Computed values

Q: What does GFN1-xTB (tight binding) give for Si3GeSn2 (space group Imm2)?
A: The unit cell volume (Z = 2) is 305.7 Å³ and the volume per atom is 25.47 Å³.

Task: estimate the r²SCAN result for tetragonal AgHg2InSe4 (space group I-42m).
Answer: conventional cell volume 461.0 Å³ and number of formula units Z 2